Calculated properties

1. BaMg4Ag2Zn in R-3m: r2SCAN ω_p 4.45 eV, root-mean-square Fermi velocity 8.34 ×10⁵ m/s, ρλ 22.6 ×10⁻¹⁶ Ω m², lowest Drude plasma frequency 1.14 eV, ħω_p (max) 5.39 eV, resistivity scaling figure of merit ρλ for the best axis 15.6 ×10⁻¹⁶ Ω m²
2. Ti2Mn2Ir2ZnAl in P-4m2: r2SCAN ω_p 1.68 eV, root-mean-square Fermi velocity 1.55 ×10⁵ m/s, ρλ 30.7 ×10⁻¹⁶ Ω m², lowest Drude plasma frequency 1.17 eV, ħω_p (max) 1.88 eV, resistivity scaling figure of merit ρλ for the best axis 26.0 ×10⁻¹⁶ Ω m²
3. Hf3Te4 in P63/m: r2SCAN+rVV10 ω_p 1.90 eV, root-mean-square Fermi velocity 3.54 ×10⁵ m/s, ρλ 56.3 ×10⁻¹⁶ Ω m², lowest Drude plasma frequency 1.29 eV, ħω_p (max) 2.14 eV, resistivity scaling figure of merit ρλ for the best axis 46.9 ×10⁻¹⁶ Ω m²
4. SrIrCuGa in R3m: r2SCAN ω_p 4.57 eV, root-mean-square Fermi velocity 6.04 ×10⁵ m/s, ρλ 15.7 ×10⁻¹⁶ Ω m², lowest Drude plasma frequency 2.54 eV, ħω_p (max) 5.30 eV, resistivity scaling figure of merit ρλ for the best axis 12.1 ×10⁻¹⁶ Ω m²
5. La2PtZn in Amm2: r2SCAN ω_p 3.14 eV, root-mean-square Fermi velocity 3.69 ×10⁵ m/s, ρλ 19.6 ×10⁻¹⁶ Ω m², lowest Drude plasma frequency 3.06 eV, ħω_p (max) 3.25 eV, resistivity scaling figure of merit ρλ for the best axis 18.8 ×10⁻¹⁶ Ω m²
6. Pd13B2 in P-1: r2SCAN ω_p 4.20 eV, root-mean-square Fermi velocity 3.59 ×10⁵ m/s, ρλ 12.3 ×10⁻¹⁶ Ω m², lowest Drude plasma frequency 3.83 eV, ħω_p (max) 4.46 eV, resistivity scaling figure of merit ρλ for the best axis 11.0 ×10⁻¹⁶ Ω m²
7. Pd6AuH3 in P1: r2SCAN ω_p 4.96 eV, root-mean-square Fermi velocity 6.55 ×10⁵ m/s, ρλ 13.8 ×10⁻¹⁶ Ω m², lowest Drude plasma frequency 4.78 eV, ħω_p (max) 5.08 eV, resistivity scaling figure of merit ρλ for the best axis 13.2 ×10⁻¹⁶ Ω m²
8. SrLa2Au in P4mm: r2SCAN ω_p 2.96 eV, root-mean-square Fermi velocity 3.79 ×10⁵ m/s, ρλ 22.8 ×10⁻¹⁶ Ω m², lowest Drude plasma frequency 2.33 eV, ħω_p (max) 3.24 eV, resistivity scaling figure of merit ρλ for the best axis 19.6 ×10⁻¹⁶ Ω m²